Compound & Space group & Case & Method & Remark & Result & experiment \\
\hline
SnIrTe & P21/c & - & DFT (r2SCAN) & - & 5s orbital population per Sn atom (occupied states) 1.5; band center ε_5s − E_VBM of occupied Sn states -7.29 eV; 5p orbital population per Sn atom (occupied states) 2.5; band center ε_5p − E_VBM of occupied Sn states -3.24 eV; 5d orbital population per Ir atom (occupied states) 8.1; band center ε_5d − E_VBM of occupied Ir states -2.77 eV & - \\
Ba2GeSb4S10 & P4_2/mbc & K incorporated on the Ba sublattice (K_Ba), in the growth that favours it most & r2SCAN+rVV10 with HSE06 band edges & - & formation energy in the +1 charge state with the Fermi level at the valence band maximum 0.49 eV; formation energy in the -1 charge state with the Fermi level at the valence band maximum 0.92 eV & - \\
Y3RuAg & C2/m & - & DFT (r2SCAN) & - & first-neighbor distance r(Ag–Ag) 2.70 Å; minimum Y–Ru interatomic distance 2.77 Å & - \\
Ba2OI2 & Ibam & - & r2SCAN+rVV10 & - & √⟨u_a²⟩ of I at 298 K 0.157 Å; I rms displacement from equilibrium along b, ⟨u_b²⟩^(1/2), at 298 K 0.150 Å; u_rms of I along c at 298 K 0.135 Å & - \\
LiCa2PaTe4 & P2/m & - & r2SCAN+rVV10 & - & mean atomic volume 30.8 Å³ per atom & - \\
Pb4SnSSe4 & C2/m & (100) face, 12.3 Å film & DFT (PBEsol) & - & surface ionisation energy 4.66 eV & - \\
Heusler TiPd2Al & Fm-3m & Hf substituting for Ti, 1 in 8 & HSE03 & - & near-Fermi-level density of states (DOS, window half-width ≈ 0.4 eV) 0.574 states/eV per atom & - \\
SbNbO4 & Cmc21 & +0.8% biaxial strain in the (001) plane & SG4 & - & calculated bandgap 2.09 eV & unstrained SbNbO4 (Pna21): band gap = 3.12 eV (powder) \\
LiLa4NiO8 & Cmmm & - & r2SCAN+U & - & E_above_hull 0.0 meV/atom; ρ 6.85 g/cm³ & - \\
YPdCu & P-6m2 & - & DFT (r2SCAN) & - & density of states at the Fermi energy 0.56 per eV per atom & - \\
CaFe2P2 & I4/mmm & (103) surface, ending in Fe over P & DFT (r2SCAN) & - & mean in-plane tensile surface stress 0.9 N/m & - \\
low quartz (SiO2) & - & complex formed by Zr incorporated on the Si sublattice and Al incorporated on the Si sublattice (Zr_Si–Al_Si) & hybrid DFT (HSE06) & the host may rearrange around Al_Si–Zr_Si(+1); shallow levels aren't counted & most positive stable charge state 1 e & - \\
Hf2Nb3Ge4 & P2_1/c & - & DFT (r2SCAN) & - & Hf 5d PDOS at E_F (states/eV/Hf atom) 0.41; Nb 4d PDOS at E_F (states/eV/Nb atom) 0.58; Ge 4s PDOS at E_F (states/eV/Ge atom) 0.007; Ge 4p PDOS at E_F (states/eV/Ge atom) 0.085 & - \\
Mg2RuPt9 & P4/mmm & - & DFT (r2SCAN) & - & magnitude of m_s(Ru) with SOC 1.78 μ_B & - \\
MgSeO4 & Cmcm & electron transport & r2SCAN + SOC & - & Seebeck coefficient at 300 K and a carrier concentration of 1e+18 cm⁻³ -410 μV K⁻¹; Seebeck coefficient at 300 K and a carrier concentration of 1e+19 cm⁻³ -219 μV K⁻¹; Seebeck coefficient at 300 K and a carrier concentration of 1e+20 cm⁻³ -73 μV K⁻¹ & - \\
BaNd2Mn2O7 & I4/mmm & - & hybrid DFT (HSE06) & 4f levels left out & calculated band gap in one spin channel 4.56 eV & - \\
antiperovskite Sc3InN & Pm-3m & -1.2% uniaxial strain along [110] & HISS & without LO-TO splitting & highest phonon wavenumber at q = 0 (without LO–TO splitting) 501 cm-1 & - \\
SnAs & C2/m & - & HSE06+D3(BJ) & - & calculated bandgap 0.52 eV & - \\
MgPt3O6 & Cmmm & N incorporated on the O sublattice (N_O), site 8p at 0.21 0.37 0 & r2SCAN with HSE06 band edges & - & zero-phonon line for electron capture in charge state 0 0.93 eV; relaxation energy E_rel (electron capture, initial charge 0) 0.54 eV; avg. phonon energy (e⁻ capture at q = 0) 42 meV; S (Huang–Rhys, lower bound) for e⁻ capture at q = 0 12.8; classical barrier for electron capture by multiphonon emission at a center of charge 0 0.07 eV & - \\
Sr3Y2UN6 & C2/m & - & DFT (r2SCAN) & - & minimum U–N interatomic distance 2.24 Å; minimum Y–N interatomic distance 2.45 Å; minimum Sr–N interatomic distance 2.64 Å & - \\
Ti5WCo4 & P4/mmm & - & DFT (r2SCAN) & - & DOS at E_F with SOC 0.65 per eV per atom; cohesive energy with SOC 5.23 eV atom⁻¹ & - \\
Cs2AmO2F4 & C2/m & - & r2SCAN shifted to the HSE06 gap & - & n(0) 1.64; optical permittivity ε_opt 2.68; index of refraction n for 589 nm light 1.66; long-wavelength birefringence 0.233; refractive-index anisotropy at 589 nm 0.248; reciprocal dispersive power 46 & - \\
TaAs & I41md & at 8 GPa & PET-OMAD-S (machine-learned potential) & - & C44 97.42 GPa; Poisson's ratio (Voigt–Reuss–Hill average) 0.298; longitudinal sound speed in the polycrystalline material 5.186 km s⁻¹; speed of sound (shear waves, polycrystal) 2.782 km s⁻¹; Debye temperature from elastic wave velocities 364.2 K & - \\
SrAlON & Pca2_1 & - & hybrid DFT (HSE06) & - & optical permittivity ε_opt 3.71; refractive index (RI) 1.93; birefringence Δn 0.038; electronic zero-frequency reflectivity R(0) 0.100; optical polarizability 6.44 Å³ per formula unit & - \\
Cs2NaAsBr6 & Fm-3m & - & r2SCAN+rVV10 & - & ρ 4.22 g/cm³; energy relative to competing phases 25 meV/atom; cohesive energy per atom 2.87 eV atom⁻¹ & - \\
FeBe5 & F-43m & - & DFT (r2SCAN) & - & calculated bandgap 0.00 eV & - \\
high-temperature clinoenstatite (MgSiO3) & C2/c & Si monovacancy (V_Si) & hybrid DFT (HSE06) & further charges may be stable & E(2+/+) - E_VBM 0.47 eV; E_CBM - E(2+/+) 6.11 eV; E(+/0) - E_VBM 1.19 eV; donor ionization energy (+/0) 5.39 eV; E(0/4-) - E_VBM 3.04 eV; E_CBM - E(0/4-) 3.54 eV & - \\
TaVO4 & P2/c & - & hybrid DFT (HSE06) & - & maximum absolute site-projected moment within V spheres 1.54 μ_B & - \\
PdAm(IO3)4 & P1 & - & DFT (r2SCAN) & One compound that might be among its lowest competing phases, AmI3O9 (space group P2_1/c, with 52 atoms in its primitive cell), went uncalculated, so the energy above the hull may be too low & E_above_hull 73 meV/atom & - \\
antifluorite Mg2Sn & Fm-3m & In incorporated on the Sn sublattice (In_Sn), in the growth that favours it most & r2SCAN with HSE06 band edges & further charges may be stable & E_form (E_F at midgap) 0.27 eV & - \\
lanthanum monogermanide/c-BN(001) contact & - & - & r2SCAN with HSE06 band edges & this method failed its lab check & n-type Schottky barrier 2.81 eV; p-type Schottky barrier 2.97 eV & - \\
CaBiO3 & R3 & electron transport & r2SCAN + SOC & The electrons are so heavy that they may hop rather than move in bands, which the calculation assumes & (S²σ/τ)_max at T = 300 K 13 ×10¹⁰ W/(m K² s); (S²σ/τ)_max at T = 600 K 12 ×10¹⁰ W/(m K² s); (S²σ/τ)_max at T = 900 K 9.9 ×10¹⁰ W/(m K² s) & - \\